{"compound": "Co₂Sn₁₃", "space_group": "P-1, #2", "method": "r2SCAN", "unit cell volume (Z = 1) [Å³]": 388.1, "volume per atom [Å³]": 25.87}
{"compound": "Na₂LiNb₃O₆", "space_group": "Cm, #8", "method": "PBEsol", "unit cell volume (Z = 2) [Å³]": 253.0}
{"compound": "Li₄Ti₁₁B₆O₁₂", "space_group": "P-62m, #189", "method": "r2SCAN", "unit cell volume (33 atoms) [Å³]": 292.1, "volume per atom [Å³]": 8.850}
{"compound": "PbHg₂F₆", "space_group": "P321, #150", "method": "r2SCAN", "unit cell volume (9 atoms) [Å³]": 128.3}
{"compound": "magnesium metasilicate ilmenite", "method": "PET-MAD-S 1.6+D3(BJ) (machine-learned potential)", "unit cell volume (hexagonal axes) [Å³]": 260.0, "number of formula units Z": 6}
{"compound": "Ta₃Te₄", "space_group": "P6₃/m, #176", "method": "PBEsol", "unit cell volume [Å³]": 351.2, "number of formula units Z": 2}
{"compound": "Ga₃Al₅PAs₇", "space_group": "R3m, #160", "method": "PBEsol", "unit cell volume (hexagonal axes) [Å³]": 1080, "number of formula units Z": 3}
{"compound": "CaNb₂IrPt", "space_group": "Fmm2, #42", "method": "PET-OMAD-S (machine-learned potential)", "unit cell volume [Å³]": 410.5, "number of atoms in the cell": 20}
{"compound": "Mg2ZnAl2", "space_group": "C2/c", "method": "r2SCAN", "unit cell volume (Z = 4) [Å³]": 386.0, "volume per atom [Å³]": 19.30}
{"compound": "NiZnAs", "space_group": "P4/nmm, #129", "method": "r2SCAN", "unit cell volume (6 atoms) [Å³]": 85.93, "volume per atom [Å³]": 14.32}
{"compound": "TaNbMo₂", "space_group": "C2/m, #12", "method": "PBEsol", "unit cell volume [Å³]": 130.6, "number of formula units Z": 2, "volume per atom [Å³]": 16.32}
{"compound": "double perovskite Ba₂ScNbO₆", "method": "rev-vdW-DF2", "unit cell volume [Å³]": 568.5, "number of atoms in the cell": 40}
{"compound": "rock-salt SrSe", "space_group": "Fm-3m", "method": "LDA", "unit cell volume (Z = 4) [Å³]": 230.9}
{"compound": "ordered Mg₀.₈Zn₀.₂O", "space_group": "R3m, #160", "method": "HSE06", "unit cell volume (hexagonal axes, 30 atoms) [Å³]": 356.5}
{"compound": "Lu₂Cu₂Co₂As₃P", "space_group": "C2, #5", "method": "PBEsol", "unit cell volume [Å³]": 299.9, "number of formula units Z": 2}
{"compound": "IrAg2Cu3", "space_group": "P2/m", "method": "PBEsol", "unit cell volume (6 atoms) [Å³]": 81.31}
{"compound": "MgScZr", "space_group": "P3m1", "method": "r2SCAN", "unit cell volume [Å³]": 71.25, "number of atoms in the cell": 3}
{"compound": "BaCuP", "space_group": "P2₁3, #198", "method": "r2SCAN+rVV10", "unit cell volume [Å³]": 272.0, "number of formula units Z": 4}
{"compound": "Y₃Rh₂Pd", "space_group": "P4/mmm, #123", "method": "r2SCAN", "unit cell volume (Z = 1) [Å³]": 122.5, "volume per atom [Å³]": 20.42}
{"compound": "ordered Sn₀.₂₅Si₀.₂₅Ge₀.₅", "space_group": "Amm2, #38", "method": "PET-OMat-S (machine-learned potential)", "unit cell volume [Å³]": 412.4, "number of atoms in the cell": 16}
{"compound": "CuGaF₆", "space_group": "R-3, #148", "method": "PBE", "unit cell volume (hexagonal axes, Z = 3) [Å³]": 289.7}
{"compound": "HgAl₂Se₂", "space_group": "C2/m, #12", "method": "PET-MAD-S 1.6 (machine-learned potential)", "unit cell volume (10 atoms) [Å³]": 280.5}
{"compound": "Pt₃Cu₂", "space_group": "P-3m1, #164", "method": "HSE06", "unit cell volume (5 atoms) [Å³]": 70.25}
{"compound": "Ag₅Al", "space_group": "P-62m, #189", "method": "EAM (force field)", "unit cell volume [Å³]": 102.6, "number of formula units Z": 1, "volume per atom [Å³]": 17.09}